First-principles data

Q: What does r2SCAN meta-GGA give for Si6 Ta1 Ti1 V1 in Fmm2?
A: The e-ph coupling constant is 0.425 and the electron mean free path (EMFP) at 300 K is 6.705 nm.

Q: What does HSE06 hybrid DFT give for CaMgPd2Si2 in P-3m1 (remark: doubtful: it includes the strain energy of another functional's geometry)?
A: The enthalpy of formation is -0.74 eV per atom.